Ni4FeS4 (space group I-42m)
functional: DFT-HSE06
calculated band gap in one spin channel: 1.31 eV

CuCo5Se8 (space group No. 216)
functional: DFT-HSE06
calculated band gap in one spin channel: 1.42 eV

AgNiBr4 (space group No. 10)
functional: DFT-HSE06
calculated band gap in one spin channel: 4.78 eV

Ag4CuF7 (space group C2/m)
functional: DFT-HSE06
calculated band gap in one spin channel: 2.75 eV

Sr2CuPtO6 (space group No. 148)
functional: DFT-HSE06
calculated band gap in one spin channel: 3.43 eV

K2AgMnBr6 (space group No. 12)
functional: DFT-HSE06
calculated band gap in one spin channel: 4.25 eV

YCmO4 (space group R-3m)
functional: DFT-HSE06
calculated band gap in one spin channel: 5.96 eV

Cu2RhCl6 (space group No. 2)
functional: DFT-HSE06
calculated band gap in one spin channel: 3.21 eV

Mn3Cr3S8 (space group R-3m)
functional: DFT-HSE06
calculated band gap in one spin channel: 2.64 eV

La3Ti4O12 (space group No. 38)
functional: DFT-HSE06
calculated band gap in one spin channel: 4.29 eV

CaLa7Mn8O24 (space group No. 221)
functional: DFT-HSE06
calculated band gap in one spin channel: 4.72 eV

Mn4TiS8 (space group No. 166)
functional: DFT-HSE06
calculated band gap in one spin channel: 1.66 eV

RbNi2F6 (space group No. 227)
functional: DFT-HSE06
calculated band gap in one spin channel: 5.59 eV

ScTa2O6 (space group No. 150)
functional: DFT-HSE06
calculated band gap in one spin channel: 5.15 eV

Ba3Pt2ScO9 (space group P-3m1)
functional: DFT-HSE06
calculated band gap in one spin channel: 2.41 eV

Ag2CuF5 (space group No. 55)
functional: DFT-HSE06
calculated band gap in one spin channel: 4.22 eV

Bi3MnSe6 (space group No. 11)
functional: DFT-HSE06
calculated band gap in one spin channel: 1.19 eV

TiNbVSn (space group No. 216)
functional: DFT-HSE06
calculated band gap in one spin channel: 1.33 eV

NaSrRu2O8 (space group No. 82)
functional: DFT-HSE06
calculated band gap in one spin channel: 2.95 eV

Ni3Mn2V(PO4)6 (space group No. 146)
functional: DFT-HSE06
calculated band gap in one spin channel: 2.43 eV

Tl2Mn3S6 (space group No. 12)
functional: DFT-HSE06
calculated band gap in one spin channel: 2.00 eV

Rb3Mo10O30 (space group No. 12)
functional: DFT-HSE06
calculated band gap in one spin channel: 0.46 eV

NaCu2PdCl6 (space group No. 148)
functional: DFT-HSE06
calculated band gap in one spin channel: 2.24 eV

Li4Au3F12 (space group No. 204)
functional: DFT-HSE06
calculated band gap in one spin channel: 4.23 eV